{"compound": "orthorhombic BPSe4", "space_group": "I222, #23", "method": "r2SCAN+rVV10", "unit cell volume [Å³]": 300.5, "number of formula units Z": 2}
{"compound": "cubic WIrBe2", "space_group": "Fm-3m, #225", "method": "SCAN", "unit cell volume [Å³]": 179.4, "number of formula units Z": 4}